Computed values

crystal  symmetry  method  magnetisation [T]
Na₃Cr₄F₁₂  #148  r2SCAN+U  0.71